Simulation summary

* cubic ZnTe (110) deposited on cubic ScPdSb (110): r²SCAN+rVV10 with HSE06 band edges valence offset (film less substrate) -1.43 eV, conduction offset (film less substrate) 0.205 eV
* wurtz-stannite Cu2CdSiSe4, Se vacancy defect, site 4b at 0.23 0.16 0.64: r²SCAN with HSE06 band edges zero phonon line (electron capture at charge +2) 0.97 eV, relaxation energy (electron capture at charge +2) 0.30 eV, mean phonon energy (electron capture at charge +2) 27 meV, lower bound on the Huang Rhys factor (electron capture at charge +2) 11.3, classical barrier to nonradiative capture (electron capture at charge +2) 0.37 eV, emission peak if radiative (electron capture at charge +2) 0.67 eV
* orthorhombic SrLaAgSSe2 (space group No. 63): PET-OMAD-S (machine-learned potential) shear modulus (Hill average) 20.95 GPa, Young's modulus (Hill average) 54.26 GPa, Poisson's ratio (Hill average) 0.295, longitudinal speed of sound in a polycrystal 3.547 km/s, transverse speed of sound in a polycrystal 1.912 km/s, elastic Debye temperature 216.4 K
* lithium fluoride, neutral F vacancy defect, charge state 0, unpaired electrons: 1: CCSD(T) embedded in RPA+ (remark: not checked against measurements) formation energy (against half a free F2 molecule) 7.78 eV
* YPt2Zn3 (space group Imm2): PBEsol longitudinal speed of sound in a polycrystal 4.326 km/s, transverse speed of sound in a polycrystal 2.169 km/s, elastic Debye temperature 285.1 K
* KCeBr3 (space group C2/m): r²SCAN+U band centre from the valence band top (filled shells, Br 4p) -4.39 eV
* monoclinic TiMo3 (space group No. 11): r2SCAN electrons per atom (filled shells, Ti 3d) 2.8, band centre from the Fermi level (filled shells, Ti 3d) -1.65 eV, electrons per atom (filled shells, Mo 4d) 5.3, band centre from the Fermi level (filled shells, Mo 4d) -2.30 eV
* monoclinic Th(SO4)(TeO3) (space group No. 14): r2SCAN energy above hull 0.0 meV/atom, cohesive energy 5.33 eV/atom, density 5.72 g/cm³, formation energy with spin-orbit coupling -2.223 eV/atom
* WTe2 (space group R3m), holes: r²SCAN + SOC (remark: The undoped crystal's own electrons and holes change the coefficient by 10 μV/K or more up to 10¹⁹ per cm³ at 900 K, and the second set's often at heavier doping and lower temperature too. Those values hang on the gap, and on giving electrons and holes the same relaxation time. r2SCAN usually makes a gap too narrow. HSE06 gives these bands a gap of 0.96 eV) Seebeck coefficient at 600 K (doping 1e+18 per cm³) 575 μV/K, Seebeck coefficient at 600 K (doping 1e+19 per cm³) 385 μV/K, Seebeck coefficient at 600 K (doping 1e+20 per cm³) 196 μV/K, Seebeck coefficient at 600 K (doping 1e+21 per cm³) 69 μV/K
* CmBrCl2 (space group Pm): HSE06 theoretical band gap 5.0 eV
* cubic strontium indate (space group No. 227): r²SCAN (on a learned potential's structures, which DFT didn't relax again where its forces were small, with any size correction from that potential's own relaxations) (remark: here with no correction for the supercell's size) migration barrier for interstitial H in all three directions 0.55 eV
* orthorhombic ScCuSi (space group No. 62), spin-orbit: if heavy: isotropic Eliashberg theory in r²SCAN superconducting temperature by isotropic Eliashberg theory 0.0 K